Calculated properties

Formula & Space group & System & Method & Remark & Result \\
\hline
YMgRh2Ge2 & P-3m1 & - & r²SCAN & - & shear modulus μ 57.6 GPa; E 148 GPa; lateral contraction ratio ν 0.29; ρ_calc 7.37 g/cc; bulk modulus −V(∂P/∂V) 114 GPa; AU 1.2 \\
CsNpGe2Br8 & R-3 & - & r2SCAN+rVV10 & - & conduction-band density-of-states effective mass 5.1 m_0; NC (300 K) 2.9e+20 per cm³; separation between the lowest conduction band and the next one of the same spin 0.06 eV; separation between the spin-up and spin-down conduction band minima 0.34 eV; valence-band hole effective mass 16 m_0; m*_DOS,h 7.1 m_0 \\
Ba2CdIrO6 & Fm-3m & - & r²SCAN & - & energy above the convex hull 0.0 meV per atom; E_coh per atom 4.87 eV atom⁻¹; ρ_calc 7.76 g/cc; ΔEf with SOC -1.947 eV atom⁻¹ \\
TlEuW2O8 & C2/c & - & r²SCAN & - & enthalpy of formation -2.44 eV atom⁻¹ \\
NdNiSi2 & Cmcm & - & r²SCAN & - & ħω_p (intraband, unscreened) 4.65 eV; smallest eigenvalue of the unscreened plasma frequency tensor 3.64 eV; lowest volume plasmon energy Ep 16.18 eV; total solar absorptance of an opaque surface 46 %; daylight transmission at 10 nm thickness 27 %; width of the hyperbolic region 0.00 eV \\
Mg2TiO4 & P4122 & interstitial O & r2SCAN with HSE06 band edges & further charges may be stable & (1+/0) defect level above the top of the valence band 1.35 eV; (1+/0) defect level below the bottom of the conduction band 3.88 eV; (0/2-) defect level above the top of the valence band 3.58 eV; (0/2-) defect level below the bottom of the conduction band 1.66 eV \\
Sm2Pd2Pb & P4/mbm & - & r²SCAN & - & resistivity × MFP, worst axis 20.7 ×10⁻¹⁶ Ω m² \\
CoZn & C2221 & - & r2SCAN+DMFT at 600 K with a fixed double counting & - & relative DMFT spectral weight of the magnetic ions at the poorer gap edge (taken as 0 for no gap or a gap set by a wide band) 0.00 % \\
Cu5ZnGaAl2 & Cmc2_1 & - & r²SCAN & - & average Bader volume of Cu 14.8 Å^3; average Bader volume of Zn 13.3 Å^3; average Bader volume of Ga 15.5 Å^3; average Bader volume of Al 9.1 Å^3 \\
H-lanthanum borate & P2_1/m & V_{O}, 2e (0.83, 0.25, 0.88), under optimal growth conditions for forming this defect & r2SCAN with HSE06 band edges & - & formation energy (EF = Eg/2) 0.72 eV \\
BaAgO2 & P4/mmm & - & r²SCAN & - & lowest Γ-point phonon frequency excluding acoustic modes (imaginary reported as negative) 97.39 cm^-1 \\
Sc3Zr & P6_3/mmc & - & r²SCAN & - & net spin moment 0.43 Bohr magnetons per atom \\
Pt3Pd on amorphous ZrO2 & - & - & r²SCAN & a learned potential made the glass & vacuum work function of the separated metal slab 5.15 eV; unrelaxed work of separation 1.33 J m-2 \\
Cs2SrZnCl6 & Fm-3m & - & r2SCAN+rVV10 & - & electron effective mass m* 0.45 m_0 \\
TiSn2O4 & P4_2/mbc & Cl_{O}, 8h site at (0.1, 0.62, 0) & r2SCAN with HSE06 band edges & - & zero-phonon line for hole capture in charge state 0 1.41 eV; Franck–Condon shift for hole capture at charge 0 0.51 eV; average phonon energy ⟨ħω⟩ for hole trapping at a defect of charge 0 68 meV; HR factor S, lower limit (h⁺ capture, charge state 0) 7.5; classical NMP hole-capture barrier (initial charge state 0) 0.40 eV; PL peak position for radiative hole capture by the 0 charge state 0.90 eV \\
ordered Rb0.5Na0.5BCl4 & R-3m & - & r2SCAN+rVV10 & - & size of the Na NMR quadrupolar coupling CQ 1.12 MHz; maximum sodium nuclear quadrupole resonance (NQR) frequency 0.560 MHz; Vzz at the B nucleus -0.189 ×10²¹ V/m²; asymmetry parameter of the electric field gradient at B 0.00; size of the B NMR quadrupolar coupling CQ 0.186 MHz; maximum boron nuclear quadrupole resonance (NQR) frequency 0.093 MHz \\
ordered Mg0.25Hg0.75Te & I-42m & - & r2SCAN+rVV10 & - & shear modulus μ 13.1 GPa; E 35.5 GPa; lateral contraction ratio ν 0.36; ρ_calc 6.86 g/cc; bulk modulus −V(∂P/∂V) 41.8 GPa; AU 1.2 \\
Er4O3Br4 & Pmm2 & - & r2SCAN+rVV10 shifted to the HSE06 gap & - & zero-frequency electronic refractive index 2.23; ion-clamped dielectric constant 4.99; n(589 nm) 2.57; zero-frequency electronic birefringence Δn(0) 0.156; birefringence value (Δn) at λ = 589 nm 0.279; direct optical absorption onset E_onset at 1 μm⁻¹ 2.18 eV \\
Mg2Pd2Pt3 & C2/m & - & r²SCAN & - & 44 component of the elastic stiffness tensor in Voigt notation 81.3 GPa; 55 component of the elastic stiffness tensor in Voigt notation 47.8 GPa; 66 component of the elastic stiffness tensor in Voigt notation 81.9 GPa; 15 component of the elastic stiffness tensor in Voigt notation -28.1 GPa; 25 component of the elastic stiffness tensor in Voigt notation 3.4 GPa; 35 component of the elastic stiffness tensor in Voigt notation 22.0 GPa \\
Hf2FePd & P4/mmm & - & r²SCAN & - & density of states at the Fermi energy 0.55 per eV per atom \\
SrRh2GeAs & I4mm & - & r²SCAN & - & imaginary part of the dielectric constant due to interband transitions at 0.5 eV 30; imaginary part of the dielectric constant due to interband transitions at 0.75 eV 25; imaginary part of the dielectric constant due to interband transitions at 1 eV 24; imaginary part of the dielectric constant due to interband transitions at 1.25 eV 17; imaginary part of the dielectric constant due to interband transitions at 1.5 eV 14; imaginary part of the dielectric constant due to interband transitions at 2 eV 19 \\
ordered Mg0.125Cd0.375Zn0.5O & Pm & - & RS-DDH+SOC & - & theoretical largest spacing between adjacent energy levels near the Fermi level 2.274 eV; theoretical highest occupied to lowest unoccupied eigenvalue gap 2.274 eV \\
Zr3Ni4Sb2As2 & Fmm2 & - & DD-PBE0 & - & theoretical largest spacing between adjacent energy levels near the Fermi level 0.701 eV; theoretical highest occupied to lowest unoccupied eigenvalue gap 0.701 eV \\
Ba2PtAl2 & R-3m & - & HSE06 & - & theoretical band gap 0.00 eV \\
hexagonal InGaO3 & P63/mmc & Sn on In's site & HSE06 & - & (1+/0) defect level above the top of the valence band 3.25 eV; (1+/0) defect level below the bottom of the conduction band 0.02 eV \\
MoPd4 & I4/m & - & r²SCAN & - & size of the Pd NMR quadrupolar coupling CQ 73.6 MHz; maximum palladium nuclear quadrupole resonance (NQR) frequency 21.7 MHz \\
Ca5Ta4O15 & P-3c1 & (01-12) slab & r²SCAN & perhaps lowered by a distortion & surface energy γ 1.02 J m-2 \\
NaAg3Li2Sb2 & P3m1 & - & r²SCAN & doubtful: the cell and its end members may not have kept one structure & energy relative to the composition-weighted average of Na2LiSb and Ag2LiSb in their P63/mmc forms -0.855 meV per atom \\
BiCu2O3 & C2/m & - & r2SCAN+U & - & DOS at the Fermi level (SOC included) 0.04 per eV per atom \\
Na2Mn2SiSe6 & C2/m & - & HSE06 & - & theoretical band gap 0.00 eV \\
ordered SiSbTe0.5Se2.5 & P1 & - & rVV10 & - & bulk modulus K 29 GPa \\
FeNb2O7 & Cmmm & - & r2SCAN+U+rVV10 & - & net spin moment 0.00 Bohr magnetons per atom \\